Task: estimate the PBEsol result for rhombohedral SnCu3CdSiO8 (space group R3m).
Answer: cell volume V (hexagonal axes) 470.3 Å³ and number of formula units Z 3

Q: What does PET-OMAD-S+D3(BJ) (machine-learned potential) give for trigonal IrNaRb2Cl6 (space group P-3m1)?
A: The cell volume V is 254.0 Å³ and the number of formula units Z is 1.

Q: What does PBEsol give for Ni6AgBi (space group P4/mmm)?
A: The cell volume V is 101.1 Å³ and the number of atoms in the cell is 8.

Q: What does HSEsol give for hexagonal ZrScN (space group P-6m2)?
A: The cell volume V is 92.78 Å³, the number of atoms in the cell is 6 and the volume per atom is 15.46 Å³.